Compound & Space group & Case & Functional & Remark & Result & experiment \\
\hline
Cl$_6$CrKTl$_2$ & P2$_1$/c, #14 & - & r2SCAN+U+rVV10 & - & Cr-site μ$_{spin}$ magnitude (incl. SOC) 2.73 μ_B; total spin mag. moment incl. SO coupling 3.00 μB per formula unit & - \\
AgGaSr & Pnma, #62 & - & r²SCAN & - & Ag–Ga nearest-neighbor distance 2.76 Å; Sr–Ag nearest-neighbor distance 3.25 Å & - \\
zinc blende beryllium selenide & F$\bar{4}$3m, #216 & -1.2% biaxial strain in the (111) plane & HSE & - & theoretical VBM–CBM gap 3.41 eV & unstrained BeSe (adamantine, F-43m): band gap 4.3 eV (300 K) \\
C$_5$H$_6$F$_6$O$_2$ & P1, #1 & - & r2SCAN+rVV10 & - & energy above the convex hull 245 meV per atom; cohesive energy (E$_{coh}$) 4.38 eV atom⁻¹; theoretical density 2.05 g cm⁻³ & - \\
NH$_4$FePO$_4$·H$_2$O & Pc, #7 & - & r2SCAN+U+rVV10 and HSE06 & signs depend on the cell's orientation & e31 coefficient -0.19 C/m²; e32 coefficient 0.18 C/m²; e33 coefficient -0.36 C/m²; e35 coefficient 0.02 C/m² & - \\
MgO$_4$Ru & I4$_1$/a, #88 & - & SevenNet-0 (machine-learned potential) & - & cell volume per atom 11.7 Å3/atom & - \\
tetracalcium phosphate (TetCP) & - & - & r²SCAN & - & P–O nearest-neighbor distance 1.52 Å; Ca–O nearest-neighbor distance 2.13 Å & - \\
AuHgKS$_2$ & P2/c, #13 & - & r2SCAN+rVV10 & - & heat of formation -0.58 eV atom⁻¹ & - \\